{"formula": "InGeSbO₆", "sg": "P312", "case": "temperature: 300, carriers: electrons, doping: 19", "xc": "r2SCAN", "deformation potential constant E1 for electrons [eV]": 10.00, "electronic relative permittivity εel provided to AMSET": 4.0, "DC dielectric constant specified in the AMSET settings": 11.4, "effective polar-optical-phonon (POP) energy [meV]": 60, "longitudinal elastic constant supplied to AMSET [GPa]": 302}